Crystal & Symmetry & Case & Method & Remark & Result \\
\hline
PH2F3 & Cmc21 & - & r²SCAN+rVV10 & - & calculated band gap 7.3 eV \\
C14 Laves phase Ru$_2$Sm & - & - & r²SCAN & - & shear modulus 32.3 GPa; Young's modulus 90.9 GPa; Poisson ratio 0.41; density 10.8 g/cm³; hydrostatic bulk modulus 161 GPa \\
WZnO$_3$ & C2/c, no. 15 & - & r²SCAN+U, by a search for non-collinear orders & - & net moment with spins free to turn 0.00 μB per formula unit \\
cubic antiperovskite SnCa$_3$O & - & - & r²SCAN-L & doubtful: the gap is so narrow that the bands may be crossed or inverted & calculated smallest direct gap 0.138 eV \\
Mg2Cd2ZnSe5 & Imm2 & on the lattice of Mg2Cd2ZnS5 & M06-SX & - & calculated smallest direct gap 3.011 eV \\
Ca3La2Ir2 & C2/m & - & r²SCAN & - & plasma frequency 2.27 eV; rms Fermi velocity 3.91 ×10⁵ m/s; resistivity times mean free path 38.8 ×10⁻¹⁶ Ω m²; lowest plasma frequency 1.95 eV; highest plasma frequency 2.62 eV; resistivity times mean free path along best axis 28.6 ×10⁻¹⁶ Ω m² \\
ZnO & - & neutral Zn vacancy, Zn-rich & r²SCAN & - & formation energy 6.1 eV \\
YRbSTe & R3m, no. 160 & on the lattice of CsYSTe & HSE & - & calculated smallest direct gap 2.458 eV \\
CrRu$_2$Si & Fm$\bar{3}$m, no. 225 & j: 0.45, double counting: fixed, bands: pbesol, kelvin: 600 & PBEsol+DMFT at 600 K with J = 0.45 eV and a fixed double counting & - & magnetic ions' share of the states at the poorer edge of the gap by DMFT, taken as 0 if there is no gap or a wide band sets it 0.00 % \\
Ba$_2$MnB$_2$O$_6$ & C2/m, no. 12 & - & r²SCAN+U & - & hole mass (at 5° from a) 15 m_e; hole mass (along b) 18 m_e; hole mass (at 5° from the normal to the ab plane) 36 m_e \\
RhFeMgO$_4$ & P4$_1$22, no. 91 & at 300 K & r²SCAN+U & - & lattice thermal conductivity 34 W/(m K); isotopically pure lattice thermal conductivity 34 W/(m K); lattice thermal conductivity in 100 nm grains 12 W/(m K); lattice thermal diffusivity 12 mm²/s; isochoric heat capacity 2.87 MJ/(m³ K); heat capacity weighted anharmonic linewidth percent of frequency 0.55 \\
cuspidine-type Ga$_2$Gd$_4$O$_9$ & - & - & r²SCAN shifted to the HSE06 gap & - & refractive index at long wavelengths 1.90; electronic permittivity 3.62; refractive index at 589 nm 1.93; birefringence at long wavelengths 0.023; birefringence at 589 nm 0.025; Abbe number 42 \\